Within derived from AMSET without the carriers' screening of phonons (r2SCAN's bands fitted to HSE06's, with spin-orbit coupling), and from the phonons' Boltzmann equation (r2SCAN+rVV10), Al2SbP (#122) is found to have a peak figure of merit with holes at 600 K for the lattice scaled from 300 K of 0.11. chalcopyrite CuAlTe2 was studied in derived from AMSET without the carriers' screening of phonons (r2SCAN's bands fitted to HSE06's, with spin-orbit coupling), and from the phonons' Boltzmann equation (r2SCAN), where its peak figure of merit with holes at 600 K for the lattice scaled from 300 K equals 0.262.